Simulation summary

| Crystal | Symmetry | Functional | Result |
|---|---|---|---|
| B2 YAg | - | r²SCAN | cell volume V (2 atoms) 47.64 Å³ |
| Rb2NaCoH6 | Fm-3m | r²SCAN | cell volume V (Z = 4) 535.2 Å³ |
| HgGe10 | P6/mmm | r²SCAN+rVV10 | cell volume V 1033 Å³; number of formula units Z 4 |
| MgAgAuGeS4 | I-4 | r²SCAN | cell volume V (16 atoms) 354.4 Å³ |
| Tl2HSeBr | P21/m | PBEsol | cell volume V 262.9 Å³; number of atoms in the cell 10 |
| LiSi2P3 | Imm2 | r²SCAN | cell volume V 227.9 Å³; number of formula units Z 2 |
| RbAg2AuS2 | C2/m | r²SCAN+rVV10 | cell volume V (Z = 2) 317.5 Å³; volume per atom 26.46 Å³ |
| K2HgSnSe4 | I-42m | PBEsol+D3(BJ) | cell volume V (16 atoms) 412.5 Å³; volume per atom 25.78 Å³ |
| CuPdPtS3 | Imm2 | r²SCAN | cell volume V 219.2 Å³; number of formula units Z 2 |
| Li2PbNSb | P4/mmm | PET-OMAD-S (machine-learned potential) | cell volume V (5 atoms) 89.03 Å³; volume per atom 17.81 Å³ |
| BaMg2GaO4F | I4/mcm | r²SCAN | cell volume V 425.7 Å³; number of formula units Z 4 |
| thallium iodide | I-43m | r²SCAN | cell volume V 1314 Å³; number of formula units Z 8; volume per atom 82.11 Å³ |